DFT results

formula, symmetry, method, result
BaSi6N8, Imm2, r2SCAN meta-GGA, conduction-band Fröhlich electron–phonon coupling constant 2.36; stabilisation energy of the electron polaron 154 meV; electron effective mass including polaronic renormalisation 1.9 m₀; hole polaron coupling constant (Froehlich alpha) 3.04; E_bind of the hole polaron 201 meV; h⁺ polaron eff. mass 4.0 m₀
AgInGeSe4, I-4, r2SCAN+rVV10 and r2SCAN, conduction-band Fröhlich electron–phonon coupling constant 0.328; stabilisation energy of the electron polaron 7.5 meV; electron effective mass including polaronic renormalisation 0.15 m₀; hole polaron coupling constant (Froehlich alpha) 0.841; E_bind of the hole polaron 19 meV; effective LO phonon energy ħω_LO 23 meV
tetragonal SrK₂P₄O₁₂, I4̄, r2SCAN meta-GGA, conduction-band Fröhlich electron–phonon coupling constant 3.58; stabilisation energy of the electron polaron 169 meV; electron effective mass including polaronic renormalisation 1.2 m₀; hole polaron coupling constant (Froehlich alpha) 18.0; effective LO phonon energy ħω_LO 45 meV
In2S3, Cmc21, r2SCAN+rVV10 and r2SCAN, conduction-band Fröhlich electron–phonon coupling constant 0.595; stabilisation energy of the electron polaron 21 meV; electron effective mass including polaronic renormalisation 0.20 m₀; effective LO phonon energy ħω_LO 35 meV
cubic MoAg₂O₄, Fd3̄m, r2SCAN meta-GGA, conduction-band Fröhlich electron–phonon coupling constant 2.26; stabilisation energy of the electron polaron 78 meV; electron effective mass including polaronic renormalisation 1.4 m₀; hole polaron coupling constant (Froehlich alpha) 4.01; E_bind of the hole polaron 143 meV; h⁺ polaron eff. mass 7.7 m₀
rhombohedral InCdSbTe, R3m, r2SCAN+rVV10 and r2SCAN, conduction-band Fröhlich electron–phonon coupling constant 0.093; stabilisation energy of the electron polaron 1.9 meV; electron effective mass including polaronic renormalisation 0.040 m₀; hole polaron coupling constant (Froehlich alpha) 0.260; E_bind of the hole polaron 5.5 meV; h⁺ polaron eff. mass 0.35 m₀
BaAg2SiSe2S2, C2, r2SCAN+rVV10 and r2SCAN, conduction-band Fröhlich electron–phonon coupling constant 0.975; stabilisation energy of the electron polaron 21 meV; electron effective mass including polaronic renormalisation 0.29 m₀; hole polaron coupling constant (Froehlich alpha) 1.25; E_bind of the hole polaron 27 meV; h⁺ polaron eff. mass 0.51 m₀
Rh2O3(II)-type Al₂O₃, -, r2SCAN meta-GGA, conduction-band Fröhlich electron–phonon coupling constant 1.62; stabilisation energy of the electron polaron 172 meV; electron effective mass including polaronic renormalisation 0.52 m₀; hole polaron coupling constant (Froehlich alpha) 4.67; E_bind of the hole polaron 524 meV; effective LO phonon energy ħω_LO 104 meV
hexagonal WTe₂, P6̄m2, r2SCAN+rVV10 and r2SCAN, conduction-band Fröhlich electron–phonon coupling constant 0.050; stabilisation energy of the electron polaron 1.3 meV; electron effective mass including polaronic renormalisation 0.48 m₀; hole polaron coupling constant (Froehlich alpha) 0.055; E_bind of the hole polaron 1.4 meV; h⁺ polaron eff. mass 0.53 m₀
monoclinic Ba₂(H₂PO₃)₂(C₂O₄), C2/c, r2SCAN+rVV10 and r2SCAN, conduction-band Fröhlich electron–phonon coupling constant 7.58; hole polaron coupling constant (Froehlich alpha) 10.9; effective LO phonon energy ħω_LO 46 meV
hexagonal CuDy₃SiSe₇, P6₃, r2SCAN meta-GGA, conduction-band Fröhlich electron–phonon coupling constant 1.31; stabilisation energy of the electron polaron 29 meV; electron effective mass including polaronic renormalisation 0.82 m₀; hole polaron coupling constant (Froehlich alpha) 1.57; E_bind of the hole polaron 34 meV; h⁺ polaron eff. mass 1.1 m₀
hexagonal NdPO₄, -, r2SCAN meta-GGA, conduction-band Fröhlich electron–phonon coupling constant 3.31; stabilisation energy of the electron polaron 206 meV; electron effective mass including polaronic renormalisation 1.7 m₀; hole polaron coupling constant (Froehlich alpha) 7.16; effective LO phonon energy ħω_LO 59 meV
tetragonal Sn₂ZnMgAs₄, I4̄, r2SCAN+rVV10 and r2SCAN, conduction-band Fröhlich electron–phonon coupling constant 0.071; stabilisation energy of the electron polaron 2.1 meV; electron effective mass including polaronic renormalisation 0.055 m₀; hole polaron coupling constant (Froehlich alpha) 0.184; E_bind of the hole polaron 5.6 meV; effective LO phonon energy ħω_LO 30 meV
rhombohedral InTlS₂, R3̄m, r2SCAN meta-GGA, conduction-band Fröhlich electron–phonon coupling constant 1.10; stabilisation energy of the electron polaron 28 meV; electron effective mass including polaronic renormalisation 0.32 m₀; hole polaron coupling constant (Froehlich alpha) 1.69; E_bind of the hole polaron 45 meV; h⁺ polaron eff. mass 0.69 m₀
trigonal ZnHg₂S₃, P3m1, r2SCAN meta-GGA, conduction-band Fröhlich electron–phonon coupling constant 0.326; stabilisation energy of the electron polaron 9.1 meV; electron effective mass including polaronic renormalisation 0.065 m₀; hole polaron coupling constant (Froehlich alpha) 0.978; E_bind of the hole polaron 28 meV; effective LO phonon energy ħω_LO 28 meV
orthorhombic Al₂CaSe₄, Cccm, r2SCAN+rVV10 and r2SCAN, conduction-band Fröhlich electron–phonon coupling constant 1.48; stabilisation energy of the electron polaron 45 meV; electron effective mass including polaronic renormalisation 0.63 m₀; effective LO phonon energy ħω_LO 30 meV